First-principles data

ZrNi2O4 (P4/mmm) by r2SCAN+U -> magnetic moment 0.00 μB per formula unit
YOS (I4/mmm) by r2SCAN+rVV10 -> magnetic moment 0.00 μB per formula unit
NiVO4 (C2/m) by HSE06 -> magnetic moment 1.00 μB per formula unit
Ru4Am3BiO14 (R-3m) by r²SCAN -> magnetic moment 14.01 μB per formula unit
AlSm2Ge3 (Pnma) by r²SCAN (remark: 4f moments left out) -> magnetic moment 0.00 μB per formula unit
V4SiSe8 (F-43m) by MS-B86bl (remark: other calculations of this phase find no net moment) -> magnetic moment 7.76 μB per formula unit
GaCuPtPd (P4/nmm) by r²SCAN -> magnetic moment 0.00 μB per formula unit
Y2CoAgO6 (R-3) by BEEF-vdW (remark: another spin order may be lower) -> magnetic moment 2.0 μB per formula unit
AgSrF5 (C2/c) by r²SCAN -> magnetic moment 0.00 μB per formula unit
Ti2Mg2K3F13 (Immm) by r2SCAN+U -> magnetic moment 0.00 μB per formula unit
PtGd3 (Pnma) by r²SCAN (remark: the magnetic order is undecided) -> magnetic moment 23.81 μB per formula unit
CoHC5O4 (C2/m) by r²SCAN -> magnetic moment 3.00 μB per formula unit